Cu4Cd3WS8 (I-4m2)
functional: DFT (r2SCAN)
formation energy: -0.52 eV/atom

indium antimonide InSb$_5$ (Immm)
functional: r2SCAN+rVV10
formation energy: 0.01 eV/atom